{"formula": "cubic MgO2", "xc": "r2SCAN, of the electrons alone, at long wavelengths", "refractive index": 1.688, "birefringence": 0.000}
{"formula": "intermetallic BaAg4Al4", "sg": "I422", "case": "(310)-oriented surface", "xc": "r2SCAN meta-GGA", "work function [eV]": 3.8}
{"formula": "cubic ZnSe(110)/hexagonal MoSe2(0001)", "xc": "r2SCAN+rVV10", "work of separation [J/m²]": 0.24, "shortest distance across [Å]": 3.54, "interface dipole [eV]": 0.02}
{"formula": "Hf4TiSSe9", "sg": "Cm", "case": "sheet, 2L", "xc": "HSE06+D3", "cleavage energy [J/m²]": 0.3}